crystal  symmetry  case  theory  remark  result  measured
alpha-quartz silica  -  S$_{\mathrm{O}}$–N$_{\mathrm{O}}$ complex  HSE06  -  trap level E$_{t}$ − E$_{v}$ (+/0) 3.15 eV; trap depth E$_{c}$ − E$_{t}$ (+/0) 4.63 eV; trap level E$_{t}$ − E$_{v}$ (0/-) 3.72 eV; trap depth E$_{c}$ − E$_{t}$ (0/-) 4.06 eV  -
tetragonal Cd1 K1 Sb1  P4/nmm  Li$_{\mathrm{Cd}}$  HSE06  -  trap level E$_{t}$ − E$_{v}$ (0/-) 0.03 eV; trap depth E$_{c}$ − E$_{t}$ (0/-) 0.34 eV  -
cubic perovskite cesium calcium fluoride  -  S$_{\mathrm{F}}$  HSE06  further charges may be stable  trap level E$_{t}$ − E$_{v}$ (0/-) 4.99 eV; trap depth E$_{c}$ − E$_{t}$ (0/-) 4.25 eV  -
trigonal C1 Hf2 N4  P$\bar{3}$m1  V$_{\mathrm{N}}$, Wyckoff 2d, x = 1/3, y = 2/3, z = 0.61  r2SCAN with HSE06 band edges  further charges may be stable  trap level E$_{t}$ − E$_{v}$ (3+/2+) 1.03 eV; trap depth E$_{c}$ − E$_{t}$ (3+/2+) 2.52 eV; trap level E$_{t}$ − E$_{v}$ (2+/+) 1.50 eV; trap depth E$_{c}$ − E$_{t}$ (2+/+) 2.05 eV; trap level E$_{t}$ − E$_{v}$ (+/0) 3.13 eV; trap depth E$_{c}$ − E$_{t}$ (+/0) 0.41 eV  -
rhombohedral Ag3 N1 O3 Se1  R3c  V$_{\mathrm{N}}$  HSE06  -  trap level E$_{t}$ − E$_{v}$ (+/0) 1.06 eV; trap depth E$_{c}$ − E$_{t}$ (+/0) 0.79 eV; trap level E$_{t}$ − E$_{v}$ (0/-) 1.40 eV; trap depth E$_{c}$ − E$_{t}$ (0/-) 0.45 eV  -
orthorhombic-I hafnium oxide  Pbca  S$_{\mathrm{O}}$, 8c lattice site at (0.13, 0.71, 0.37) in reduced coordinates  HSE06  further charges may be stable  trap level E$_{t}$ − E$_{v}$ (4+/2+) 1.40 eV; trap depth E$_{c}$ − E$_{t}$ (4+/2+) 4.57 eV; trap level E$_{t}$ − E$_{v}$ (2+/0) 2.00 eV; trap depth E$_{c}$ − E$_{t}$ (2+/0) 3.97 eV  -
Ag2CdGeTeSe3  Cm  Co on Ge's site  DD-RSH-CAM  -  trap level E$_{t}$ − E$_{v}$ (-/2-) 0.55 eV; trap depth E$_{c}$ − E$_{t}$ (-/2-) 0.37 eV  -
monoclinic As1 Au1 O1 S1  P2$_{1}$  Se$_{\mathrm{As}}$, position 2a, x/a = 0.45, y/b = 0.39, z/c = 0.7  r2SCAN with HSE06 band edges  -  trap level E$_{t}$ − E$_{v}$ (0/-) 1.52 eV; trap depth E$_{c}$ − E$_{t}$ (0/-) 1.35 eV  -
Sr2O(CN2)  R-3m  O on N's site  HSE06  -  trap level E$_{t}$ − E$_{v}$ (+/-) 3.14 eV; trap depth E$_{c}$ − E$_{t}$ (+/-) 1.78 eV  -
KScO2  R-3m  interstitial Sc  HSE06  -  trap level E$_{t}$ − E$_{v}$ (3+/+) 3.90 eV; trap depth E$_{c}$ − E$_{t}$ (3+/+) 1.46 eV  -
w-aluminum nitride  -  Fe$_{\mathrm{Al}}$  r2SCAN with HSE06 band edges  -  trap level E$_{t}$ − E$_{v}$ (2+/+) 0.35 eV; trap depth E$_{c}$ − E$_{t}$ (2+/+) 5.25 eV; trap level E$_{t}$ − E$_{v}$ (+/0) 0.99 eV; trap depth E$_{c}$ − E$_{t}$ (+/0) 4.61 eV; trap level E$_{t}$ − E$_{v}$ (0/-) 3.74 eV; trap depth E$_{c}$ − E$_{t}$ (0/-) 1.86 eV  AlN (P63mc): defect level above the valence band 3 eV (polycrystal, for Fe, acceptor, (-/0) transition, Al site, PL excitation spectroscopy), defect level above the valence band 3 eV (for Fe, acceptor, (-/0), Al site, photoluminescence excitation spectroscopy)
monoclinic dicalcium hexaborate (Ca$_{2}$B$_{6}$O$_{11}$)  P2$_{1}$/c  Si$_{\mathrm{B}}$, at (0.01, 0.25, 0.99) on a 4e lattice site  r2SCAN with HSE06 band edges  -  trap level E$_{t}$ − E$_{v}$ (+/-) 5.17 eV; trap depth E$_{c}$ − E$_{t}$ (+/-) 2.35 eV  -
orthorhombic Li14 O14 Pb3 Rb2  Immm  V$_{\mathrm{Pb}}$, atomic position 4i: 0, 0, 0.23  r2SCAN with HSE06 band edges  -  trap level E$_{t}$ − E$_{v}$ (3+/2+) 0.07 eV; trap depth E$_{c}$ − E$_{t}$ (3+/2+) 3.35 eV; trap level E$_{t}$ − E$_{v}$ (2+/+) 0.97 eV; trap depth E$_{c}$ − E$_{t}$ (2+/+) 2.45 eV; trap level E$_{t}$ − E$_{v}$ (+/0) 1.35 eV; trap depth E$_{c}$ − E$_{t}$ (+/0) 2.07 eV  -
Sc2S3  P-1  N on S's site, site 2i at 0.34 0.62 0.12  HSE06  -  trap level E$_{t}$ − E$_{v}$ (+/-) 0.37 eV; trap depth E$_{c}$ − E$_{t}$ (+/-) 1.87 eV  -
4H-SnS2  P63mc  Sn on S's site, site 2a at 0 0 0.12  HSE06  further charges may be stable  trap level E$_{t}$ − E$_{v}$ (4+/2+) 1.51 eV; trap depth E$_{c}$ − E$_{t}$ (4+/2+) 0.64 eV; trap level E$_{t}$ − E$_{v}$ (2+/0) 1.85 eV; trap depth E$_{c}$ − E$_{t}$ (2+/0) 0.30 eV  -
tetragonal ordered Hg$_{0.25}$Cd$_{0.75}$Te  P$\bar{4}$m2  F$_{\mathrm{Te}}$, 2g site at (0, 0.5, 0.13)  r2SCAN+rVV10 with HSE06 band edges  -  trap level E$_{t}$ − E$_{v}$ (+/-) 0.77 eV; trap depth E$_{c}$ − E$_{t}$ (+/-) 0.34 eV  -